Simulation summary

* CuNi2Si4 (No. 166): DFT-r2SCAN magnetic moment 0.00 μB/formula unit
* BaMn2Si2 (I4/mmm): optB86b-vdW total magnetic moment 0.00 μB per formula unit
* Mn5MoC3 (No. 8): DFT-r2SCAN (remark: the magnetic order is undecided) total magnetic moment 12.41 μB/formula unit
* V2CsF7 (No. 13): r2SCAN+U (remark: the magnetic order is undecided) net moment per formula unit 4.0 μB
* CsMnBr3 (P63/mmc): r2SCAN+U+rVV10 magnetic moment 0.00 μB per formula unit
* L11 CuNi (R-3m): optB88-vdW (remark: doubtful) net magnetic moment 0.17 μB per formula unit
* Sc6ZnS4 (No. 63): DFT-r2SCAN total spin moment per formula unit 0.00 μB
* UY6O12 (No. 148): DFT-r2SCAN total magnetic moment 0.00 μB/formula unit